Calculated properties

ZrNb₂N₃ (space group P4/nmm, No. 129) was studied in HISS, where its conventional cell volume equals 131.2 Å³ and its number of atoms in the cell equals 12.
Fe₃Ni₃Si₂ (space group Pmmm, No. 47) was studied in MACE-MPA-0 (machine-learned potential), where its cell volume (Z = 1) equals 89.87 Å³ and its volume per atom equals 11.23 Å³.
NaW₆CCl₁₈ (space group P1, No. 1) was studied in r2SCAN+U+rVV10, where its unit cell volume equals 1254 Å³, its number of atoms in the cell equals 52 and its volume per atom equals 24.11 Å³.
VPtSi (space group F-43m, No. 216) was studied in SevenNet-l3i5 (machine-learned potential), where its volume of the conventional unit cell equals 197.4 Å³ and its number of formula units Z equals 4.
zirconium diphosphide (ZrP₂) (space group P6/mmm, No. 191) was studied in DFT (PBEsol), where its cell volume V (3 atoms) equals 47.77 Å³ and its volume per atom equals 15.92 Å³.
Within r2SCAN meta-GGA, Hf₃SnO₇ (space group P2₁/c, No. 14) is found to have a cell volume V (Z = 4) of 558.8 Å³.
Within r2SCAN+rVV10, rocksalt strontium monoselenide (space group Fm-3m, No. 225) is found to have a unit-cell volume of 243.3 Å³ and a number of formula units Z of 4.
Within DFT (PBEsol), Ni₇Cu₂ (space group C2/m, No. 12) is found to have a volume of the conventional unit cell (Z = 2) of 190.2 Å³.
SrCa3Cl8 (space group Pm-3m) was studied in rVV10, where its volume of the unit cell equals 310.2 Å³ and its number of atoms in the cell equals 12.
RbAuI₃ (space group C2/m, No. 12) was studied in DFT (PBEsol), where its unit cell volume equals 780.0 Å³ and its number of formula units Z equals 4.
Sc3AsS3 (space group P21/m) was studied in HSE06 hybrid DFT, where its volume of the unit cell (14 atoms) equals 286.7 Å³.
Within DFT (PBEsol), Ti₆CrMn₅ (space group Cmmm, No. 65) is found to have a conventional cell volume of 309.0 Å³, a number of atoms in the cell of 24 and a volume per atom of 12.87 Å³.
Within r2SCANh, silver(I) iodate (AgIO₃) (space group Pca2₁, No. 29) is found to have a volume of the unit cell (40 atoms) of 626.4 Å³ and a volume per atom of 15.66 Å³.
Within r2SCAN+rVV10, Li₇N₂Br (space group R3m, No. 160) is found to have a cell volume V (hexagonal axes, 30 atoms) of 356.4 Å³.
Within PET-OMat-S (machine-learned potential), VFe₅Co₄ (space group P4/mmm, No. 123) is found to have a cell volume V of 115.9 Å³, a number of formula units Z of 1 and a volume per atom of 11.59 Å³.
Within r2SCAN meta-GGA, manganous oxide (MnO) (space group Pbca, No. 61) is found to have a unit cell volume of 215.0 Å³, a number of formula units Z of 8 and a volume per atom of 13.44 Å³.
Ag₂SnP₂ (space group P-3m1, No. 164) was studied in PET-MAD-S 1.6 (machine-learned potential), where its unit cell volume (5 atoms) equals 98.03 Å³.
Within r2SCAN meta-GGA, A15 Ta₃Au is found to have a conventional cell volume of 141.4 Å³ and a number of formula units Z of 2.
Hf₃Nb₃Au₂ (space group R32, No. 155) was studied in PET-OMAD-S (machine-learned potential), where its volume of the unit cell (hexagonal axes, 24 atoms) equals 443.6 Å³.
CdIn₂GeBi₄ (space group I-42m, No. 121) was studied in r2SCAN meta-GGA, where its volume of the conventional unit cell equals 587.0 Å³, its number of formula units Z equals 2 and its volume per atom equals 36.69 Å³.
WPBi (space group I4/mmm, No. 139) was studied in rev-vdW-DF2, where its volume of the conventional unit cell equals 245.0 Å³, its number of atoms in the cell equals 12 and its volume per atom equals 20.42 Å³.
Zn₂SSe (space group Pmn2₁, No. 31) was studied in HSE06 hybrid DFT, where its unit cell volume (8 atoms) equals 172.0 Å³.
Within r2SCAN meta-GGA, Gd₆Ni₁₂Ga₄H (space group Im-3m, No. 229) is found to have a volume of the unit cell of 695.1 Å³ and a number of atoms in the cell of 46.
Within r2SCAN meta-GGA, thallium(I) orthosilicate (Tl₄SiO₄) (space group I-4, No. 82) is found to have a unit-cell volume of 399.4 Å³, a number of formula units Z of 2 and a volume per atom of 22.19 Å³.